{"compound": "YSc₂MgPt₄", "space_group": "R3̄m", "method": "DFT (r2SCAN)", "electrons per atom (filled shells, Y 4d)": 2.1, "band centre from the Fermi level (filled shells, Y 4d) [eV]": -2.98, "electrons per atom (filled shells, Sc 3d)": 1.8, "band centre from the Fermi level (filled shells, Sc 3d) [eV]": -2.91, "electrons per atom (filled shells, Pt 5d)": 9.1, "band centre from the Fermi level (filled shells, Pt 5d) [eV]": -3.53}